Crystal & Symmetry & Theory & Reflectivity at 450 nm [%] & Reflectivity at 550 nm [%] & Reflectivity at 633 nm [%] & Reflectivity at 650 nm [%] \\
\hline
CoPd3Pt4 & No. 139 & DFT (r2SCAN) & 67 & 71 & 74 & 74 \\
LaScGa3 & No. 63 & DFT (r2SCAN) & 45 & 46 & 50 & 51 \\
BaY5Ag6 & No. 65 & DFT (r2SCAN) & 38 & 37 & 47 & 49 \\
La5ZnAl4 & No. 123 & DFT (r2SCAN) & 69 & 59 & 58 & 59 \\
Ti2AuAl2 & P4/mbm & DFT (r2SCAN) & 52 & 51 & 53 & 53 \\
Ca10Pt7Si3 & P63/mcm & DFT (r2SCAN) & 38 & 57 & 62 & 62 \\
Mo2C & No. 164 & DFT (r2SCAN) & 53 & 58 & 61 & 60 \\
Nb7S8 & P3m1 & DFT (r2SCAN) & 48 & 48 & 47 & 47 \\
Ba2Mg6In & C2/m & DFT (r2SCAN) & 64 & 65 & 66 & 66 \\
CaMgPd & No. 189 & DFT (r2SCAN) & 53 & 70 & 76 & 77 \\
SrAu4Ga8Si & No. 99 & DFT (r2SCAN) & 65 & 60 & 59 & 59 \\
Ba2Pd4GaAs3 & No. 115 & DFT (r2SCAN) & 25 & 55 & 56 & 56 \\
Cs2HgOH & No. 11 & r2SCAN+rVV10 & 4 & 19 & 29 & 29 \\
CaYRhGa & No. 38 & DFT (r2SCAN) & 49 & 59 & 59 & 60 \\
Ba2Pd6AuSi & C2/m & DFT (r2SCAN) & 51 & 51 & 51 & 52 \\
Mo2Rh9Pd & P4/mmm & DFT (r2SCAN) & 74 & 74 & 76 & 76 \\
Y3Ir4Sn4 & Immm & DFT (r2SCAN) & 38 & 45 & 45 & 46 \\
Pd3Sn2As & No. 36 & DFT (r2SCAN) & 55 & 59 & 58 & 59 \\
ScAu2Sn & No. 225 & DFT (r2SCAN) & 52 & 63 & 66 & 66 \\
Mg2Pd4BiSb & No. 166 & DFT (r2SCAN) & 53 & 50 & 49 & 48 \\
Ba2Au4Zn3In & P-4m2 & DFT (r2SCAN) & 65 & 63 & 64 & 63 \\
Ba2Pt3AuSi4 & No. 115 & DFT (r2SCAN) & 43 & 60 & 59 & 59 \\
Pd8Cu2In & C2/m & DFT (r2SCAN) & 57 & 61 & 65 & 65 \\
Ba2Zn4InGa3 & No. 115 & DFT (r2SCAN) & 54 & 53 & 51 & 50 \\
Zr3Rh2PtAl3 & No. 189 & DFT (r2SCAN) & 54 & 57 & 60 & 60 \\
Sr2CuAu6Si & No. 166 & DFT (r2SCAN) & 54 & 51 & 60 & 62 \\
NbInSb & No. 70 & DFT (r2SCAN) & 53 & 51 & 53 & 52 \\
La2Ru2Cu & No. 71 & DFT (r2SCAN) & 56 & 54 & 54 & 55 \\
BaSrIn & No. 62 & DFT (r2SCAN) & 39 & 53 & 56 & 57 \\
Zr3Rh5Si2 & No. 127 & DFT (r2SCAN) & 50 & 50 & 48 & 48 \\
WRh3 & No. 59 & DFT (r2SCAN) & 67 & 64 & 61 & 61 \\
CrFeIr2 & No. 123 & DFT (r2SCAN) & 62 & 66 & 67 & 66 \\